First-principles data

We ran r2SCAN on TaRhCu4 [F-43m] and found that its volume of the conventional unit cell (24 atoms) is 302.7 Å³ and its volume per atom is 12.61 Å³.
When AcNi [Cmcm, #63] is calculated with r2SCAN, the unit cell volume (8 atoms) is 209.8 Å³ and the volume per atom is 26.22 Å³.
We ran HSE06 on W2Mo3Ni [Cm, #8] and found that its unit cell volume (12 atoms) is 179.7 Å³.
When KFeSn3O8 [Cm, #8] is calculated with PBE+U, the cell volume V (26 atoms) is 358.8 Å³ and the volume per atom is 13.80 Å³.
When NbW8 [I4/mmm, #139] is calculated with r2SCAN, the unit cell volume is 290.8 Å³ and the number of formula units Z is 2.
We ran PBE on Tm2OsIr3B4 [C2, #5] and found that its unit cell volume (Z = 2) is 291.4 Å³.
When Be2CdZnTe4 [Cm] is calculated with PBE+D3(BJ), the volume of the unit cell is 418.3 Å³ and the number of formula units Z is 2.
When Cu2P [Fm-3m, #225] is calculated with PET-OMAD-S (machine-learned potential), the unit-cell volume is 158.3 Å³ and the number of atoms in the cell is 12.
When RbPdAuCl4 [C2/m] is calculated with r2SCAN, the volume of the conventional unit cell (28 atoms) is 863.5 Å³.
When ordered YTa1.5Nb0.5Ge2 [C222, #21] is calculated with PBEsol (remark: doubtful: it relaxed to a cell whose proportions differ from the given one's by over 8%), the unit cell volume (20 atoms) is 380.3 Å³.
When TaMoGeSi3 [Amm2, #38] is calculated with PBEsol, the cell volume V (12 atoms) is 170.8 Å³.
We ran HSE06 on Ir6SiGe [I-42m] and found that its volume of the conventional unit cell is 220.8 Å³ and its number of atoms in the cell is 16.
When BaPbNb2O6 [P4/mmm, #123] is calculated with MACE-MPA-0 (machine-learned potential), the unit cell volume is 141.6 Å³, the number of atoms in the cell is 10 and the volume per atom is 14.16 Å³.
When Ge2CdBi2 [I4/mmm, #139] is calculated with r2SCAN, the cell volume V (Z = 2) is 255.4 Å³.
We ran SevenNet-l3i5 (machine-learned potential) on ZrCuGeSi [P4/nmm, #129] and found that its cell volume V is 129.1 Å³ and its number of formula units Z is 2.
We ran r2SCAN on Li2MgHfS4 [I-4, #82] and found that its volume of the conventional unit cell is 360.3 Å³ and its number of formula units Z is 2.